Calculations on MoTaNbAlC3 (space group Pm) with DFT-LDA (remark: doubtful: it includes the strain energy of another functional's geometry) yield an energy of mixing from MoNb2AlC3 and MoTa2AlC3 in the R3m structure of -0.612 meV/atom.